| Formula | Theory | Remark | Result |
|---|---|---|---|
| LaTe (100)/Co$_{2}$Si (100) junction | r²SCAN+rVV10 | - | work of separation per unit area 2.63 J m-2; shortest interatomic distance across the interface 2.10 Å; contact potential difference Φ(LaTe) − Φ(Co$_{2}$Si) -1.18 eV |
| ScTaO$_{4}$ (010)/LiOH (001) junction | r²SCAN+rVV10 | - | work of separation per unit area 0.961 J m-2; shortest interatomic distance across the interface 1.71 Å; dipole-induced potential shift at the interface 2.71 eV |
| Lu$_{2}$Ti$_{2}$O$_{7}$ (100)/RuGe (100) junction | r²SCAN+rVV10 | - | work of separation per unit area 1.06 J m-2; shortest interatomic distance across the interface 1.88 Å; dipole-induced potential shift at the interface 0.82 eV |
| P63/mmc Zr(0001) on Fm-3m Pt(111) | r²SCAN+rVV10 | - | work of separation per unit area 5.85 J m-2; shortest interatomic distance across the interface 2.54 Å; contact potential difference Φ(Zr) − Φ(Pt) -1.46 eV |
| Pd (111)/Bi$_{2}$Ru$_{2}$O$_{7}$ (111) junction | r²SCAN+rVV10 | - | work of separation per unit area 2.09 J m-2; shortest interatomic distance across the interface 2.09 Å; contact potential difference Φ(Pd) − Φ(Bi$_{2}$Ru$_{2}$O$_{7}$) 1.63 eV |
| Tl (10$\bar{1}$0)/hexagonal Co (0001) junction | r²SCAN+rVV10 | - | work of separation per unit area 1.86 J m-2; shortest interatomic distance across the interface 2.68 Å; contact potential difference Φ(Tl) − Φ(Co) -1.42 eV |
| Na$_{2}$O (111)/KAuO$_{2}$ (011) junction | r²SCAN+rVV10 | - | work of separation per unit area 0.455 J m-2; shortest interatomic distance across the interface 2.31 Å; dipole-induced potential shift at the interface -0.653 eV |
| Fm-3m Ag(100) on Pm-3m KMgF3(100) | r²SCAN+rVV10 | this method failed a lab check: work of separation | work of separation per unit area 0.545 J m-2 |
| Ge (110)/cubic La$_{2}$O$_{3}$ (110) junction | r²SCAN+rVV10 | - | work of separation per unit area 1.41 J m-2; shortest interatomic distance across the interface 1.84 Å; dipole-induced potential shift at the interface 2.35 eV |
| Cu(001) on Mo2N(100) (anti-anatase structure) | r²SCAN+rVV10 | - | interface separation energy 2.97 J m-2; adhesion energy W$_{ad}$ (capped at twice the metal's surface energy) 2.97 J m-2; Young's contact angle 62 degrees; interfacial separation 2.05 Å |
| P63/mmc Ho(10-10) on I41/a BaWO4(001) | r²SCAN+rVV10 | this method failed a lab check: work of separation | work of separation per unit area 1.46 J m-2 |
| LaCuOS (001)/Sb$_{2}$Se$_{3}$ (100) junction, lattice match 2 | r²SCAN+rVV10 | - | work of separation per unit area 0.737 J m-2; shortest interatomic distance across the interface 2.38 Å; dipole-induced potential shift at the interface 0.120 eV |
| hexagonal GaN (11$\bar{2}$0)/Ca$_{3}$Ti$_{2}$O$_{7}$ (110) junction, lattice match 3 | r²SCAN+rVV10 | - | work of separation per unit area 1.92 J m-2; shortest interatomic distance across the interface 1.85 Å; dipole-induced potential shift at the interface 1.06 eV |
| I4/mmm NbPd3(112) on I41/amd SrCu2O2(100) | r²SCAN+rVV10 | this method failed a lab check: work of separation | work of separation per unit area 2.34 J m-2 |
| cubic SrZrO$_{3}$ (100)/tetragonal BaTiO$_{3}$ (100) junction | r²SCAN+rVV10 | - | work of separation per unit area 3.17 J m-2; shortest interatomic distance across the interface 1.91 Å; dipole-induced potential shift at the interface -2.47 eV |
| CrN (100)/SnF$_{4}$ (001) junction | r²SCAN+rVV10 | - | work of separation per unit area 0.98 J m-2; shortest interatomic distance across the interface 2.04 Å; dipole-induced potential shift at the interface -3.02 eV |